Simulation summary

[r2SCAN shifted to the HSE06 gap] Na2LiAlAs2 [Cmce]: computed blueshift of the absorption onset from the bandgap = 0.04 eV, direct-transition absorption onset at α = 10 × 10⁴ cm⁻¹ = 3.01 eV, linear absorption coefficient (direct transitions, 589 nm) = 0.00 per μm, η_max of an ideal 0.5 μm thick solar cell (direct transitions only) = 18.1 %
[r2SCAN shifted to the HSE06 gap] LiCaSb [Pnma]: computed blueshift of the absorption onset from the bandgap = 0.61 eV, direct-transition absorption onset at α = 10 × 10⁴ cm⁻¹ = 2.45 eV, linear absorption coefficient (direct transitions, 589 nm) = 3.8 per μm, η_max of an ideal 0.5 μm thick solar cell (direct transitions only) = 17.3 %
[r2SCAN+rVV10 shifted to the HSE06 gap] LiCeTe2 [R-3m]: computed blueshift of the absorption onset from the bandgap = 0.57 eV, direct-transition absorption onset at α = 10 × 10⁴ cm⁻¹ = 3.39 eV, linear absorption coefficient (direct transitions, 589 nm) = 0.097 per μm, η_max of an ideal 0.5 μm thick solar cell (direct transitions only) = 8.9 %
[r2SCAN+rVV10 shifted to the HSE06 gap] PuI3 [Cmcm]: computed blueshift of the absorption onset from the bandgap = 0.03 eV, direct-transition absorption onset at α = 10 × 10⁴ cm⁻¹ = 2.37 eV, linear absorption coefficient (direct transitions, 589 nm) = 2.1 per μm, η_max of an ideal 0.5 μm thick solar cell (direct transitions only) = 21.7 %